Simulation summary

When Pb2CuO2Cl2 (I4/mmm) is calculated with r2SCAN+rVV10, the volume is 17.9 Å³ per atom. We ran r2SCANh on Lu2ZnHfO6 (Cmc21) and found that its volume is 11.9 Å³ per atom. We ran EAM (force field) on Fe6PtNi (P4/mmm) (biaxially strained by -2.25% in the (110) plane) (remark: doubtful: it relaxed to a cell whose proportions differ from the given one's by over 8%) and found that its volume is 11.4 Å³ per atom. We ran r²SCAN on Cs2RhH5 (P4/mmm) and found that its volume is 20.1 Å³ per atom.